First-principles data

Compound, Space group, Method, E_hull [meV atom⁻¹], Cohesive energy E_c [eV/atom], Total density of states (TDOS) at E_F [per eV per atom], Unenhanced Sommerfeld coefficient γ [mJ/(mol K²)], Theoretical density [g/cc]
orthorhombic Ni₆PdCu₅, Immm, r²SCAN, 104, 4.22, 0.98, 27.6, 9.55